First-principles data

Mn₄TaTi (F4̄3m, cubic); r2SCAN; G 94.6 GPa; Young's modulus E 229 GPa; transverse contraction ratio 0.21; crystallographic density Dx 9.14 g/cm³; B 130 GPa; universal elastic anisotropy index 0.00
Mo₃TiSi₂C₆ (P3m1, trigonal); BEEF-vdW (remark: doubtful: the average over energy may be far from the value at the Fermi level itself, and can even change the other way); density of electronic states g(E) within roughly 0.4 eV on either side of the Fermi level 0.451 states/eV per atom
Sc₂TeS₂ (Immm, orthorhombic); Boltzmann equation in r2SCAN+rVV10; fraction of the phonon thermal conductivity carried by interband tunneling at room temperature (r2SCAN BTE) 2.42 %; highest-to-lowest directional ratio of lattice thermal conductivity κl at room temperature obtained by solving the BTE with r2SCAN force constants 1.59; lattice thermal conductivity along the least conductive direction at room temperature (BTE, r2SCAN) 5.02 W/mK; mean relative phonon linewidth at room temperature (BTE, r2SCAN) 3.36 %; isotropic average of the lattice thermal conductivity tensor at room temperature (Boltzmann transport, r2SCAN meta-GGA) 6.59 W/mK; orientationally averaged lattice contribution to the thermal conductivity for a crystallite size of 20 nm at room temperature (vdW-corrected r2SCAN) 2.87 W/mK
Sn₃Na₂I₈ (C2/m, monoclinic); r2SCAN+rVV10; distance to the convex hull 29 meV atom⁻¹; cohesive energy of the solid 2.65 eV/atom; crystallographic density Dx 4.56 g/cm³; heat of formation with spin-orbit effects included -0.767 eV/atom
TaAl₃Sr₃Si₂O₁₄ (P321, trigonal); r2SCAN; largest longitudinal component of the piezoelectric stress tensor in any direction 0.43 C/m²; largest longitudinal piezoelectric charge coefficient 4.2 pC/N; maximum piezoelectric strain constant in shear 8.4 pC/N; abs(dh) 0.0 pC/N; longitudinal g_max 45.3 mV m/N; highest thickness coupling coefficient k_t² 1.2 %
MnTi₃V₂P₆O₂₄ (R3, rhombohedral); r2SCAN+U; P 3p orbital occupancy per atom 1.0; centre of gravity of the occupied P 3p states with respect to the top of the valence band -7.46 eV; O 2p orbital occupancy per atom 5.0; centre of gravity of the occupied O 2p states with respect to the top of the valence band -5.24 eV
AcF3 (P63/mmc), (10-11) surface; r2SCAN; surface energy per unit area 0.7 J m⁻²
δ-diyttrium trisulfide, at 600 K; r2SCAN; median free path of the heat carriers 20 nm; median group speed of heat-conducting phonon modes 2.7 km/s; median relaxation time τ of the heat carriers 6.5 ps
InAg₂ScS₄ (P2/m, monoclinic), on the lattice of ScAg2BiS4; HSE06; calculated direct band gap 0.996 eV; median optical transition energy E_med 5.481 eV
MgBe4SSe4 (R3m); PET-OMat-S (machine-learned potential); arithmetic mean of the Voigt and Reuss shear moduli 36.92 GPa; polycrystalline Young's modulus (Hill) 93.61 GPa; elastic stiffness coefficient c11 125.2 GPa; elastic stiffness coefficient c12 37.53 GPa; elastic stiffness coefficient c13 31.43 GPa; elastic stiffness coefficient c33 154.8 GPa
Zr₂HfS₆ (C2/m, monoclinic); r2SCAN+rVV10; mean vibrational wavenumber of the Hf sublattice 110 1/cm; mean vibrational wavenumber of the Zr sublattice 156 1/cm; mean vibrational wavenumber of the S sublattice 256 1/cm
CuBaSb₂ (P4/nmm, tetragonal); r2SCAN+rVV10; E_f -0.6 eV/atom
CaZn (Pm-3m); r2SCAN; mean atomic volume 24 Å³/atom
ScV3O6 (R3); r2SCAN; density of electronic states g(E) within roughly 0.4 eV on either side of the Fermi level 0.391 states/eV per atom; spin polarization ratio near the Fermi energy 99.96 %; maximum zone-centre vibrational frequency of the computational cell 613.6 1/cm; largest on-site spin moment 1.669 μ_B; mixing energy relative to V₂O₃ and Sc₂O₃ in the R3̄c structure 21.28 meV atom⁻¹
perovskite KZnF3 (Pm-3m); DD-RSH-CAM; calculated direct band gap 12.27 eV
Y5Mo2O12 (Pmn21), at 300 K; r2SCAN+U; phonon thermal conductivity 4.2 W/mK; lattice thermal conductivity κ_pure of isotopically pure material 4.2 W/mK; lattice thermal conductivity at a grain size of 100 nm 2.7 W/mK; phonon thermal diffusivity 1.7 mm²/s; constant-volume heat capacity 2.45 MJ/(m³ K); mode-heat-capacity-weighted average anharmonic linewidth as a percentage of frequency 2.6
SrNi₂FeP₃O₁₂ (Imma, orthorhombic), (010)-oriented surface, top layer a half layer of O, then a half layer of SrPO₂, a half layer of O and NiO₂, from the bulk band edges; r2SCAN+U; E_vac − E_CBM 5.2 eV
GaFe₇N₂ (Fm3̄m, cubic); HSE06; largest on-site spin moment 3.107 μ_B
BeSr₂Si₂O₇ (P4̄2₁m, tetragonal); r2SCAN; net magnetization 0.0 μ_B/atom
Ba2HfS2Se2 (I4/mmm), +1.2% biaxial strain in the (001) plane; SG4; mean atomic volume 28 Å³/atom
Al₇Zn₃Ag₂ (P2/m, monoclinic); r2SCAN; E_f 0.1 eV/atom
NbI₂Cl₂ (Immm, orthorhombic), temperature: 900, bands: hse06, carriers: holes, doping: 19; strained cells' levels (r2SCAN, without spin-orbit coupling); deformation potential E_def of the valence band 1.1 eV
CaGeP2 (I-42d); r2SCAN+rVV10; crystallographic density Dx 3.20 g/cm³; decomposition energy (negative if stable) 95 meV atom⁻¹; cohesive energy of the solid 3.98 eV/atom
PaCr₂CuO₈ (I4̄m2, tetragonal); r2SCAN+U; max. atomic-sphere spin moment ms 1.44 μ_B
YRbO₂ (R3̄m, rhombohedral), oxygen self-interstitial, in the growth that favours it most; r2SCAN with HSE06 band edges (remark: further charges may be stable); defect formation energy ΔHD,q (q = 0, EF = EV) 2.16 eV; defect formation energy ΔHD,q (q = -1, EF = EV) 5.43 eV; defect formation energy ΔHD,q (q = -2, EF = EV) 8.66 eV
rhombohedral MoS₂(0001)/rhombohedral AgScO₂(112̄0) interface, fit 2; r2SCAN+rVV10; work of separation 0.485 J m⁻²; shortest interatomic distance across the interface 2.84 angstrom; interfacial dipole 0.158 eV
CeLi₈Se₆ (R3̄, rhombohedral); r2SCAN; Vzz(Ce) -0.44 ×10²¹ V/m²; EFG asymmetry parameter η at the Ce site 0.00; Vzz(Se) -1.55 ×10²¹ V/m²; EFG asymmetry parameter η at the Se site 0.29
SnMg₂SiP₄ (I4̄, tetragonal); r2SCAN; rms atomic displacement of magnesium per Cartesian direction at 298 K 0.108 angstrom; rms atomic displacement of tin per Cartesian direction at 298 K 0.090 angstrom; rms atomic displacement of silicon per Cartesian direction at 298 K 0.086 angstrom; rms atomic displacement of phosphorus per Cartesian direction at 298 K 0.093 angstrom
Ir₂AgO₆ (P3̄1m, trigonal); r2SCAN; TCW 60 K
Cu2CdSiSeS3 (Cm), electrons; r2SCAN+SOC; thermopower at 600 K for a doping level of 1e+18 cm⁻³ -379 μV K⁻¹; thermopower at 600 K for a doping level of 1e+19 cm⁻³ -192 μV K⁻¹; thermopower at 600 K for a doping level of 1e+20 cm⁻³ -66 μV K⁻¹
WTiN₂ (P4₁, tetragonal); r2SCAN; G 275 GPa; Young's modulus E 656 GPa
HgCd₅S₄Se₂ (C2, monoclinic); HSE06+D3(BJ); E_f -0.6 eV/atom